Lu2MgS4 thiospinel
functional: DFT-HSE06
ΔH_f: -2.1 eV/atom

K-Au-Bi compound K3Au3Bi2 in R-3m
functional: r2SCAN+rVV10
ΔH_f: -0.4 eV/atom

Fe3Al2Si4 in Cmcm
functional: r2SCANh
ΔH_f: -0.1 eV/atom

Pb5S4Te in I-4m2
functional: SCAN+rVV10
remark: doubtful: it includes the strain energy of another functional's geometry
ΔH_f: -0.3 eV/atom

scheelite-type strontium molybdate
functional: r2SCAN+rVV10
ΔH_f: -2.8 eV/atom
measured: formation enthalpy -1544 kJ/mol, or -2.667 eV/atom

Sr2CaBr6 in P42/mnm
functional: r2SCAN+rVV10
ΔH_f: -2.3 eV/atom

Mg-Ag-Ga compound Mg4Ag3Ga2 in C2/m
functional: DFT-r2SCAN
ΔH_f: -0.1 eV/atom

Mg-Y-Cu compound MgYCu4 in F-43m
functional: PET-MAD-S 1.6 (machine-learned potential)
ΔH_f: -0.2 eV/atom

C2H5LiS in P21/c
functional: r2SCAN+rVV10
ΔH_f: -0.2 eV/atom

lithium scandium niobium oxide LiSc2NbO6 in P21/c
functional: DFT-PBEsol
ΔH_f: -3.1 eV/atom

Y-Ir-Au compound Y6Ir5Au in Cmmm
functional: DFT-r2SCAN
ΔH_f: -0.9 eV/atom

manganese molybdenum fluoride MnMo2F12 in P-1
functional: r2SCAN+U+rVV10
ΔH_f: -2.7 eV/atom

La4GeCBi in Cmcm
functional: DFT-r2SCAN
ΔH_f: -0.7 eV/atom

IrBrCl2 in C2/m
functional: r2SCAN+rVV10
ΔH_f: -0.6 eV/atom

C20H40Ag2N2O6S8 in P-1
functional: r2SCAN+rVV10
ΔH_f: -0.2 eV/atom

barium strontium zirconium oxide BaSrZr2O6 in Pmma, Pmma order with 67% unlike pairs
functional: DFT-r2SCAN
ΔH_f: -3.6 eV/atom

vanadium platinum arsenide V6PtAs in Pm-3
functional: DFT-r2SCAN
ΔH_f: -0.5 eV/atom

K2AgAuH6 in I4/mmm
functional: DFT-r2SCAN
ΔH_f: -0.2 eV/atom

thallium cerium neptunium selenide Tl2CeNp2Se6 in C2/m
functional: r2SCAN+rVV10
ΔH_f: -1.5 eV/atom

silver tin selenide Ag4Sn3Se8 in R-3m
functional: r2SCAN+rVV10
ΔH_f: -0.3 eV/atom

yttrium rhodium germanide Y2RhGe in P21/m
functional: DFT-r2SCAN
ΔH_f: -0.9 eV/atom

PbGeO4 in Pnc2
functional: DFT-PBEsol
ΔH_f: -1.2 eV/atom

tantalum titanium niobium silicide TaTiNb4Si4 in P4/m
functional: MS1
ΔH_f: -0.6 eV/atom

cesium rubidium vanadium selenide CsRb2VSe4 in I-42m
functional: r2SCAN+rVV10
ΔH_f: -1.2 eV/atom